DFT results

At the r2SCAN with HSE06 band edges level, the Sc self-interstitial (Sc<sub>i</sub>) in Sc<sub>2</sub>Se<sub>3</sub> (scandium(III) selenide) (space group #12) (at the chemical potential limit most favorable to the defect) (remark: further charges may be stable) shows a defect formation energy E^f for a mid-gap Fermi level of -1.39 eV.
According to r2SCAN+U, NiCoCm<sub>2</sub>O<sub>6</sub> (space group #148) has an enthalpy of formation of -2.38 eV per atom.
At the r²SCAN level, Ba4AgAuO6 (space group Cmcm) shows an E<sub>hull</sub> of 0.0 meV/atom, a cohesive energy E<sub>c</sub> of 4.72 eV per atom, a density of 7.17 g/cm3 and a formation energy with SOC of -2.101 eV per atom.
According to r2SCAN+U, Tl<sub>3</sub>Co(NO<sub>2</sub>)<sub>6</sub> (thallium cobaltinitrite) (space group #202) has an EFG asymmetry (O) of 0.60, an abs(C<sub>Q</sub>) for O of 12.8 MHz and a highest nuclear quadrupole resonance frequency of oxygen of 3.60 MHz.